DFT results

rhombohedral barium bismuthate by HSE06 + spin-orbit coupling => undoped conductivity over relaxation time (600 K) 0.031 ×10¹⁸ per Ω m s, undoped conductivity over relaxation time (900 K) 0.42 ×10¹⁸ per Ω m s
CaAgP (space group #189) by r2SCAN + spin-orbit coupling (remark: The undoped crystal's own electrons and holes change the coefficient by 10 μV/K or more up to 10¹⁸ per cm³ at 300 K, up to 10¹⁹ at 600 K and up to 10¹⁹ at 900 K, and the second set's often at heavier doping and lower temperature too. Those values hang on the gap, and on giving electrons and holes the same relaxation time. r2SCAN usually makes a gap too narrow. HSE06 gives these bands a gap of 0.18 eV) => undoped conductivity over relaxation time (a, 300 K) 0.41 ×10¹⁸ per Ω m s, undoped conductivity over relaxation time (a, 600 K) 1.0 ×10¹⁸ per Ω m s, undoped conductivity over relaxation time (a, 900 K) 1.8 ×10¹⁸ per Ω m s, undoped conductivity over relaxation time (c, 300 K) 2.1 ×10¹⁸ per Ω m s, undoped conductivity over relaxation time (c, 600 K) 3.9 ×10¹⁸ per Ω m s, undoped conductivity over relaxation time (c, 900 K) 5.5 ×10¹⁸ per Ω m s
Co3InSnS2 (space group #166) by HSE06 + spin-orbit coupling => undoped conductivity over relaxation time (a, 600 K) 0.033 ×10¹⁸ per Ω m s, undoped conductivity over relaxation time (a, 900 K) 0.44 ×10¹⁸ per Ω m s, undoped conductivity over relaxation time (c, 600 K) 0.055 ×10¹⁸ per Ω m s, undoped conductivity over relaxation time (c, 900 K) 0.82 ×10¹⁸ per Ω m s
Al2BiSb (space group #122) by HSE06 + spin-orbit coupling => undoped conductivity over relaxation time (600 K) 0.00065 ×10¹⁸ per Ω m s, undoped conductivity over relaxation time (900 K) 0.024 ×10¹⁸ per Ω m s
PdGeS (space group #29) by HSE06 + spin-orbit coupling => undoped conductivity over relaxation time (a, 300 K) 0.00040 ×10¹⁸ per Ω m s, undoped conductivity over relaxation time (a, 600 K) 0.10 ×10¹⁸ per Ω m s, undoped conductivity over relaxation time (a, 900 K) 0.82 ×10¹⁸ per Ω m s, undoped conductivity over relaxation time (b, 300 K) 0.00034 ×10¹⁸ per Ω m s, undoped conductivity over relaxation time (b, 600 K) 0.087 ×10¹⁸ per Ω m s, undoped conductivity over relaxation time (b, 900 K) 0.74 ×10¹⁸ per Ω m s
Mg2Ir5SiB2 (space group P4/mbm) by HSE06 + spin-orbit coupling => undoped conductivity over relaxation time (300 K) 290 ×10¹⁸ per Ω m s, undoped conductivity over relaxation time (600 K) 290 ×10¹⁸ per Ω m s, undoped conductivity over relaxation time (900 K) 290 ×10¹⁸ per Ω m s
tetragonal TlSe (space group I4/mcm) by HSE06 + spin-orbit coupling => undoped conductivity over relaxation time (a, 300 K) 0.00038 ×10¹⁸ per Ω m s, undoped conductivity over relaxation time (a, 600 K) 0.071 ×10¹⁸ per Ω m s, undoped conductivity over relaxation time (a, 900 K) 0.51 ×10¹⁸ per Ω m s, undoped conductivity over relaxation time (c, 300 K) 0.00036 ×10¹⁸ per Ω m s, undoped conductivity over relaxation time (c, 600 K) 0.070 ×10¹⁸ per Ω m s, undoped conductivity over relaxation time (c, 900 K) 0.52 ×10¹⁸ per Ω m s
IrSbS4 (space group #12) by HSE06 + spin-orbit coupling => undoped conductivity over relaxation time (best conducting, 900 K) 0.00035 ×10¹⁸ per Ω m s, undoped conductivity over relaxation time (second, 900 K) 0.00022 ×10¹⁸ per Ω m s, undoped conductivity over relaxation time (third, 900 K) 0.00011 ×10¹⁸ per Ω m s